CsSrScF6 (Imma) by DFT-r2SCAN => unit cell volume (Z = 4) 673.2 Å³
SrZnO2 (Pnma, No. 62) by DFT-PBEsol => unit cell volume 216.3 Å³, number of atoms in the cell 16
CaMgGe (Pnma, No. 62) by DFT-PBE => unit cell volume 282.5 Å³, number of atoms in the cell 12
α-NaAsF6 by DFT-r2SCAN => unit cell volume (hexagonal axes) 329.0 Å³, number of formula units Z 3, volume per atom 13.71 Å³
BaCa2Cu2Ga2 (R-3m, No. 166) by DFT-PBEsol => unit cell volume (hexagonal axes) 540.5 Å³, number of atoms in the cell 21
zinc-blende SnSi by optB86b-vdW => unit cell volume 221.5 Å³, number of atoms in the cell 8, volume per atom 27.69 Å³
VTe3 (Cmcm) by r2SCAN+rVV10 => unit cell volume 403.5 Å³, number of formula units Z 4, volume per atom 25.22 Å³
Ti6ZnSn (P4/mmm) by DFT-PBEsol => unit cell volume (Z = 1) 131.1 Å³
HgZnSeTe (Cc, No. 9) by DFT-r2SCAN => unit cell volume 459.0 Å³, number of atoms in the cell 16
NaLiSi2 (C2/c, No. 15) by DFT (LDA) => unit cell volume 655.4 Å³, number of atoms in the cell 32, volume per atom 20.48 Å³
WRh2 (Cmcm, No. 63) by DFT-r2SCAN => unit cell volume 171.3 Å³, number of atoms in the cell 12
Na2CuAsS4 (I-42m, No. 121) by HISS => unit cell volume 366.5 Å³, number of formula units Z 2, volume per atom 22.91 Å³
Hf4RhAg (P4/mmm, No. 123) by r2SCAN+SOC => unit cell volume 117.1 Å³, number of formula units Z 1
Ti3WRu2 (P4/mmm, No. 123) by DFT-r2SCAN => unit cell volume 89.40 Å³, number of atoms in the cell 6, volume per atom 14.90 Å³
CuNiAl12 (R-3, No. 148) by EAM (force field) => unit cell volume (hexagonal axes, 42 atoms) 669.5 Å³
Sr2Ag2PBi (P3m1) by DFT-PBEsol => unit cell volume (6 atoms) 155.4 Å³